DFT results

According to r2SCAN with HSE06 band edges, N substituting for Sb (NSb) in half-Heusler RuSbTa (remark: further charges may be stable) has a zero-phonon line energy E_ZPL for capture of a hole by the defect with charge -2 of 0.85 eV, an E_rel (h⁺ capture at q = -2) of 0.08 eV, a PL peak position for radiative hole capture by the -2 charge state of 0.77 eV and a spectral width of the emission at room temperature (h⁺ capture, initial q = -2) of 0.15 eV.
At the r2SCAN+rVV10 with HSE06 band edges level, Cr substituting for Mg (CrMg) in orthorhombic Mg4SSe3 in Pmn21, #31 (site 2a: 0 0.15 0) shows a zero-phonon transition energy for electron capture by the q = +1 defect of 2.48 eV, a relaxation energy for electron capture in charge state +1 of 0.48 eV, an average phonon energy ⟨ħω⟩ for electron trapping at a defect of charge +1 of 34 meV, a lower-bound estimate of the Huang–Rhys parameter S for electron trapping in charge state +1 of 14.2, a classical energy barrier to non-radiative electron capture by the defect in charge state +1 of 2.05 eV and a peak emission energy Eem for electron capture at charge +1 (if radiative) of 1.99 eV.
At the r2SCAN with HSE06 band edges level, Ge substituting for As (GeAs) in α-As2Mg3 (site 8a: 0 0 0) shows a zero-phonon transition energy for electron capture by the q = 0 defect of 1.22 eV, a relaxation energy for electron capture in charge state 0 of 0.34 eV, an average phonon energy ⟨ħω⟩ for electron trapping at a defect of charge 0 of 32 meV, a lower-bound estimate of the Huang–Rhys parameter S for electron trapping in charge state 0 of 10.7, a classical energy barrier to non-radiative electron capture by the defect in charge state 0 of 0.56 eV and a peak emission energy Eem for electron capture at charge 0 (if radiative) of 0.88 eV.
At the r2SCAN with HSE06 band edges level, interstitial H in OsSbSe in P21/c shows a zero-phonon line energy E_ZPL for capture of a hole by the defect with charge 0 of 1.33 eV, an E_rel (h⁺ capture at q = 0) of 0.26 eV, a PL peak position for radiative hole capture by the 0 charge state of 1.07 eV and a spectral width of the emission at room temperature (h⁺ capture, initial q = 0) of 0.32 eV.